Calculated properties

We ran r²SCAN on Ni3Sn2Sb in Cmcm and found that its total magnetic moment is 0.00 μB/formula unit. When Re<sub>3</sub>S<sub>4</sub>Cl in #2 is calculated with PBE, the magnetic moment per formula unit is 0.00 μB. When LuTaC<sub>2</sub> (lutetium tantalum carbide) in #123 is calculated with r²SCAN+rVV10, the total spin moment is 0.00 μB per formula unit. We ran r²SCAN on Rb<sub>3</sub>Pt<sub>2</sub>O<sub>6</sub> (rubidium platinum oxide) in #148 and found that its net magnetisation per formula unit is 1.00 μ_B. We ran r²SCAN on L12 FeCu<sub>3</sub> (remark: not the ground state) and found that its magnetic moment is 2.99 μB/formula unit. When PbBiF<sub>5</sub> (lead bismuth fluoride) in #6 is calculated with r²SCAN, the total magnetic moment is 0.00 μB/formula unit. When Ti<sub>2</sub>RuFeO<sub>6</sub> (titanium ruthenium iron oxide) in #8 is calculated with LAK (remark: another spin order may be lower), the net moment is 4.04 μB/formula unit. When intermetallic MnFeNi<sub>2</sub> in #44 is calculated with LDA, the magnetic moment is 0.00 μB per formula unit. When double perovskite La<sub>2</sub>ZnRhO<sub>6</sub> is calculated with r²SCAN (remark: the magnetic order is undecided), the total magnetic moment per formula unit is 1.0 μB. When olivine-type Mg<sub>2</sub>SiSe<sub>4</sub> is calculated with r²SCANh, the magnetic moment is 0.00 μB per formula unit. We ran PBEsol on intermetallic UCuSn in #194 (remark: other calculations of this phase find no net moment) and found that its magnetic moment is 2.53 μB/formula unit. We ran r²SCAN on Sc<sub>4</sub>MgSi<sub>2</sub> (scandium magnesium silicide) in #72 (remark: the magnetic order is undecided) and found that its total spin moment is 0.00 μB per formula unit. When Ti2PdN in R3m is calculated with r²SCAN, the magnetic moment is 0.2 μB/formula unit. When intermetallic Li<sub>2</sub>MgCdBi<sub>2</sub> in #115 is calculated with r²SCAN+rVV10, the net magnetic moment is 0.00 μB/formula unit. When NbGa2Al in I4/mmm is calculated with r²SCAN, the magnetic moment is 0.00 μB per formula unit. When Sc<sub>2</sub>MgMnC (scandium magnesium manganese carbide) in #123 is calculated with r²SCAN, the net magnetic moment is 0.00 μB per formula unit. When Tl<sub>6</sub>Ti<sub>2</sub>VF<sub>18</sub> (thallium titanium vanadium fluoride) in #164 is calculated with PBE+U (remark: another spin order may be lower), the magnetic moment is 1.00 μB per formula unit. We ran r²SCAN+rVV10 on Rb<sub>3</sub>CrNp<sub>2</sub>S<sub>6</sub> (rubidium chromium neptunium sulfide) in #12 and found that its total spin moment is 0.00 μB per formula unit. We ran r²SCAN+U+rVV10 on gamma-FeO(OH) in #36 and found that its net moment is 0.00 μB/formula unit. We ran r²SCAN on Mn4As2HBr in P-4m2 and found that its net magnetic moment is 0.00 μB/formula unit. We ran r²SCAN on Ca<sub>3</sub>V<sub>2</sub>N<sub>5</sub> (calcium vanadium nitride) in #139 and found that its magnetic moment is 0.00 μB/formula unit. When LiLa2Ir in Fm-3m is calculated with PBE, the total spin moment per formula unit is 0.00 μB. When layered trirutile LiNbMoO<sub>6</sub> is calculated with r²SCAN, the net magnetisation per formula unit is 0.00 μ_B. When KCu<sub>8</sub>As<sub>4</sub> (potassium copper arsenide) in #87 is calculated with r²SCAN, the magnetic moment is 0.00 μB per formula unit.